DFT results

crystal, space group, theory, result
Ti3MoC4, I4/mmm, PBEsol, unit-cell volume 158.2 Å³; number of formula units Z 2; volume per atom 9.886 Å³
La1 Lu1 Nb2 O8, "I-4, No. 82", SevenNet-l3i5+D3(BJ) (machine-learned potential), unit-cell volume (Z = 2) 312.4 Å³; volume per atom 13.02 Å³